At the PBEsol+SOC level, Ru4PtNi (space group Cmmm) shows a density of states within about 0.2 eV of the Fermi level of 0.973 states/eV per atom.
At the hybrid DFT (HSE06) level, Nb8Mo (space group I4/mmm) shows a density of states within about 0.2 eV of the Fermi level of 1.025 states/eV per atom, an elastic constant C11 of 280.4 GPa, an elastic constant C12 of 142.2 GPa, an elastic constant C13 of 146.8 GPa, an elastic constant C33 of 281.8 GPa and an elastic constant C44 of -4.27 GPa.
According to DFT (PBEsol), Ir2CoAl4 (space group R-3m) has a density of states within about 0.2 eV of the Fermi level of 0.539 states/eV per atom, a shear modulus (Hill average) of 75.58 GPa, a Young's modulus (Hill average) of 199.3 GPa, an elastic constant C11 of 305.5 GPa, an elastic constant C12 of 133.6 GPa and an elastic constant C13 of 124.1 GPa.
According to DFT (r2SCAN), Sr2Cu2SiGe (space group P-6m2) has a density of states within about 0.2 eV of the Fermi level of 0.685 states/eV per atom, a shear modulus (Hill average) of 30.07 GPa, a Young's modulus (Hill average) of 77.43 GPa, an elastic constant C11 of 111.0 GPa, an elastic constant C12 of 63.95 GPa and an elastic constant C13 of 27.90 GPa.
According to LDA+SOC, Ti3Al5 (space group Pmmm) has a density of states within about 0.2 eV of the Fermi level of 0.610 states/eV per atom.
At the DFT (r2SCAN) level, Ca2AgCd (space group P4/mmm) shows a density of states within about 0.2 eV of the Fermi level of 0.724 states/eV per atom, a Drude plasma energy (mean over directions) of 6.206 eV, a Drude plasma energy (in the basal plane) of 6.304 eV, a Drude plasma energy (along c) of 6.005 eV, a resistivity times mean free path, ρλ (mean over directions) of 10.28 10⁻¹⁶ Ω m² and a resistivity times mean free path, ρλ (in the basal plane) of 10.15 10⁻¹⁶ Ω m².
At the r²SCAN-L level, CdIrNiGa (space group F-43m) shows a density of states within about 0.2 eV of the Fermi level of 0.519 states/eV per atom and a mean Fermi velocity of 4.860 10⁵ m/s.
According to DFT (PBEsol), Cu2In2Sb (space group C2/m) has a density of states within about 0.2 eV of the Fermi level of 0.354 states/eV per atom.